| formula | symmetry | case | method | remark | VBM depth below vacuum [eV] | experiment |
|---|---|---|---|---|---|---|
| monoclinic LuYO3 | C2, monoclinic | (110) surface plane, O-terminated, with YO, O and Y2O beneath, from the bulk band edges | hybrid DFT (HSE06) | - | 5.94 | - |
| orthorhombic ZnF2 | Pbcn, orthorhombic | (010) surface plane, terminated by 2 F, with Zn beneath, from the bulk band edges | DFT (r2SCAN) | - | 8.37 | - |
| 33R-SiC | - | (01-12) surface plane, Si-terminated, with C (out of SiC) and Si beneath, from the bulk band edges | DFT (r2SCAN) | - | 5.82 | SiC (cubic, F-43m): surface ionisation energy 7 eV (photoemission threshold) |
| Cu2(AsO4)Cl | P21/m | (100) surface, ending in half a plane of Cu over Cl, from the bulk band edges | DFT (r2SCAN) | - | 6.53 | - |
| tetragonal BaZnPF | P4/nmm, tetragonal | (102) surface plane | DFT (r2SCAN) | - | 3.44 | - |
| Mn5O8 | C2/m | (100) surface | r²SCAN+U | - | 4.75 | - |
| triclinic C24H22Na2O12P4 | P-1, triclinic | (001) surface plane, Na-terminated, with O beneath, from the bulk band edges | r²SCAN+rVV10 | - | 5.11 | - |
| rhombohedral SrMgSe2 | R-3m, rhombohedral | (10-10) surface plane, 9.5 Å film | HISS | doubtful: the cells may differ in a second way, such as a distortion that only some of them made, so their differences needn't come from the stated change | 5.14 | - |
| tetragonal ordered Cd0.5Zn0.5GeP2 | I-4, tetragonal | (110) surface plane, P-terminated, with ZnGe beneath, from the bulk band edges | DFT (r2SCAN) | - | 5.52 | - |
| monoclinic Hg3Zn3Se4S2 | C2, monoclinic | (001) surface plane | r²SCAN+rVV10 | - | 5.26 | - |
| hexagonal BaNiO3 | P6_3cm, hexagonal | (11-20) surface plane, no spin | DFT (LDA) | - | 3.83 | - |
| trigonal Rb2NaIrCl6 | P-3m1, trigonal | (11-20) surface plane, 10.5 Å film | HSEsol | - | 6.34 | - |
| cubic K3Sb | Fm-3m, cubic | (100) surface plane, terminated by half a plane of K, with KSb beneath, from the bulk band edges | r²SCAN+rVV10 | - | 2.03 | K3Sb (phase not stated): surface ionisation energy 2.6 eV (film, photoelectric threshold energy, photoemission threshold) |
| trigonal InMoO4 | P-3m1, trigonal | (0001) surface plane, terminated by half a plane of In, with O beneath, from the bulk band edges | hybrid DFT (HSE06) | - | 7.54 | - |
| monoclinic C12H8MnN4S2 | C2/c, monoclinic | (001) surface plane, S-terminated, with C and H beneath, from the bulk band edges | r²SCAN+rVV10 | - | 5.74 | - |
| t-Na3SbS4 | - | (001) surface plane, 10.8 Å film | DFT (LDA) | - | 6.17 | - |
| forsterite (Mg2SiO4) | - | (010) surface plane, terminated by half a plane of Mg, with O beneath, from the bulk band edges | hybrid DFT (HSE06) | - | 7.80 | - |
| tetragonal BeSiSb2 | I-42d, tetragonal | (110) surface plane, Sb-terminated, with BeSi beneath, from the bulk band edges | r²SCAN+rVV10 | - | 4.82 | - |
| orthorhombic AgPtAsS2 | Cmc2_1, orthorhombic | (001) surface plane, As-terminated, with AgPt beneath, from the bulk band edges | DFT (r2SCAN) | - | 4.99 | - |
| CoSb2S2O4F12 | P-1 | (001) surface, ending in F over F and O, from the bulk band edges | r²SCAN+U+rVV10 | - | 8.67 | - |
| BaMg2OsH8 | P42/mmc | (001) surface, ending in half a plane of BaH2 over H, from the bulk band edges | DFT (r2SCAN) | - | 4.18 | - |
| ZrP2O6F2 | P-3m1 | sheet, 3 layers | HSE06+D3 | - | 9.24 | - |
| Ba2Pd(AsO4)2 | C2/m | (10-1) surface, ending in O over O, from the bulk band edges | DFT (r2SCAN) | - | 6.36 | - |
| orthorhombic MgB2C2 | Pnnm, orthorhombic | (110) surface plane, B-terminated, with C and B beneath, from the bulk band edges | DFT (r2SCAN) | - | 3.77 | - |